Calculated properties

Calculations on Re₂V₂TaSc in #44 with GGA-PBEsol yield a cell volume V (12 atoms) of 189.0 Å³.

With MACE-MPA-0 (machine-learned potential), we obtain for TiAl₂N₃ in #65 a cell volume V of 215.1 Å³ and a number of formula units Z of 4.

Calculations on MoV₂Si in #131 with r²SCAN yield a cell volume V (8 atoms) of 107.3 Å³.

Calculations on Sn₃Cd₃Zn₂O₈ in #99 with PBE+D3(BJ) yield a cell volume V (16 atoms) of 257.2 Å³.

Calculations on SnPt₂YP in #129 with PET-MAD-S 1.6 (machine-learned potential) yield a cell volume V of 195.5 Å³ and a number of atoms in the cell of 10.

Calculations on Rh₅Ta₃ in #65 with r²SCAN yield a cell volume V of 243.2 Å³, a number of atoms in the cell of 16 and a volume per atom of 15.20 Å³.

Calculations on Bi₂TlAu₂ in #12 with r²SCAN yield a cell volume V of 276.8 Å³ and a number of formula units Z of 2.

Calculations on Ca₃PIBr₂ in #123 with r²SCAN yield a cell volume V of 213.6 Å³, a number of formula units Z of 1 and a volume per atom of 30.52 Å³.